crystal	symmetry	theory	remark	result
SSe$_{3}$W$_{2}$	P3m1, #156	r²SCAN+D3(BJ)	-	volume of the unit cell 119.1 Å³; number of formula units Z 1
Pb4SOSeTe	P2/m	MACE-MPA-0 (machine-learned potential)	-	cell volume V 226.5 Å³; number of formula units Z 1
C$_{4}$Cl$_{4}$S$_{3}$	P$\bar{1}$, #2	r²SCAN+rVV10	-	volume of the conventional unit cell 447.9 Å³; number of formula units Z 2
UCo3Be2	P6/mmm	r2SCAN	-	unit cell volume 70.50 Å³; number of atoms in the cell 6
NbPt$_{8}$Ti	P4/m, #83	r2SCAN	-	unit cell volume 154.1 Å³; number of atoms in the cell 10; volume per atom 15.41 Å³
TiTaCo2Ir2Zn2	P-4m2	r2SCAN	-	cell volume V 109.7 Å³; number of formula units Z 1; volume per atom 13.71 Å³
petedunnite (CaO$_{6}$Si$_{2}$Zn)	-	PBE+D3(BJ)	-	cell volume 445.2 Å³; number of atoms in the cell 40; volume per atom 11.13 Å³
HfV2WN2	P4mm	PBEsol	-	conventional cell volume (6 atoms) 68.96 Å³
GaHf$_{4}$Pd	I422, #97	AM05	-	cell volume 227.6 Å³; number of formula units Z 2
D03 Fe$_{3}$Ga	-	r2SCAN	doubtful	unit cell volume (16 atoms) 196.9 Å³; volume per atom 12.30 Å³
Al$_{4}$Co	R$\bar{3}$m, #166	EAM (force field)	doubtful: it relaxed to a cell whose proportions differ from the given one's by over 8%	volume of the unit cell (hexagonal axes) 232.1 Å³; number of formula units Z 3
O$_{3}$PrSc	Pnma, #62	revTPSS	-	volume of the conventional unit cell (20 atoms) 262.6 Å³; volume per atom 13.13 Å³
MoPSb	Cmc2$_{1}$, #36	r2SCAN	-	conventional cell volume (12 atoms) 215.3 Å³; volume per atom 17.95 Å³
BeNbSi	P4/nmm, #129	r2SCAN	-	cell volume (6 atoms) 78.24 Å³; volume per atom 13.04 Å³
C$_{8}$O$_{2}$Ta$_{9}$	R$\bar{3}$m, #166	r²SCAN+rVV10	-	unit cell volume (hexagonal axes, Z = 3) 641.8 Å³
InPd$_{3}$	Pm$\bar{3}$m, #221	r2SCAN	-	unit-cell volume 63.94 Å³; number of formula units Z 1